Computed values

With r2SCAN+rVV10, we obtain for KAg₂YCl₆ in R3, No. 146 an electron effective mass for density of states calculations of 0.45 mₑ, an effective conduction band density of states (300 K) of 7.6e+18 cm^-3, a ΔE to next CB of 0.96 eV, a hole effective mass m_p* of 1.8 mₑ, a m*_DOS,h of 7.6 mₑ and a valence-band effective DOS at room temperature of 5.3e+20 cm^-3.